Task: estimate the r²SCAN result for alpha-Y₂TiO₅.
Answer: highest polar longitudinal frequency 884 cm-1